Simulation summary

RbLaO2 [R-3m]; r2SCAN; CV,m at 50 K: 28.4 J/(mol K); CV,m at 100 K: 56.0 J/(mol K); CV,m at 200 K: 81.6 J/(mol K); CV,m at 298 K: 90.4 J/(mol K); CV,m at 600 K: 97.2 J/(mol K); CV,m at 1000 K: 98.8 J/(mol K)